crystal	space group	method	result
BaSrTi$_{2}$O$_{6}$ (BST50)	P4/mmm	MACE-MPA-0 (machine-learned potential)	unit cell volume (10 atoms) 126.8 Å³
TaNb3Si3Ge	Pm	DFT-r2SCAN	unit cell volume (8 atoms) 130.4 Å³
ordered GaP$_{0.8}$As$_{0.2}$	I$\bar{4}$	PBE+D3	unit cell volume (20 atoms) 428.9 Å³; volume per atom 21.45 Å³
Ta$_{3}$Nb$_{4}$Ru	P4/mmm	DFT-r2SCAN	unit cell volume (Z = 1) 139.1 Å³; volume per atom 17.39 Å³
wurtzite boron antimonide	-	DFT-PBE	unit cell volume 73.89 Å³; number of formula units Z 2
Cu2SSe	P-6m2	WC	unit cell volume 221.0 Å³; number of formula units Z 3; volume per atom 18.42 Å³
GaB$_{2}$PAs$_{2}$	P3m1	optB88-vdW	unit cell volume (6 atoms) 96.95 Å³; volume per atom 16.16 Å³
KZnSb	P6$_{3}$/mmc	r2SCAN+rVV10	unit cell volume 182.5 Å³; number of atoms in the cell 6